{"formula": "half-Heusler HfRhAs", "xc": "r²SCAN", "conventional cell volume (12 atoms) [Å³]": 220.0}
{"formula": "BaCu₂", "sg": "Cmmm", "xc": "r²SCAN", "conventional cell volume [Å³]": 147.3, "number of formula units Z": 2}
{"formula": "ordered Ag₂Si₀.₅Ge₀.₅Se₃", "sg": "Cm", "xc": "HISS", "conventional cell volume (24 atoms) [Å³]": 603.2}
{"formula": "ScBi₂FeO₆", "sg": "C2/m", "xc": "GGA-PBEsol", "conventional cell volume (20 atoms) [Å³]": 253.5}
{"formula": "Ca₅MgHfO₈", "sg": "Immm", "xc": "HSE", "conventional cell volume [Å³]": 414.6, "number of formula units Z": 2, "volume per atom [Å³]": 13.82}
{"formula": "La2PdO2", "sg": "I4/mmm", "xc": "r2SCAN+D3(BJ)-ATM", "conventional cell volume [Å³]": 204.0, "number of atoms in the cell": 10}
{"formula": "CuGaP₂Se₆", "sg": "P3̄1c", "xc": "rev-vdW-DF2", "conventional cell volume (20 atoms) [Å³]": 448.8}
{"formula": "AgSn", "sg": "Pm-3m", "xc": "PET-MAD-S 1.6 (machine-learned potential)", "conventional cell volume [Å³]": 43.96, "number of formula units Z": 1}